Computed values

r2SCAN meta-GGA gives AgCaGe₂Ni [I-4m2] a V/N of 18.3 Å³/atom. r2SCAN meta-GGA predicts that Pt₂RhY₅ [Pbam] has a V/N of 24.6 Å³/atom.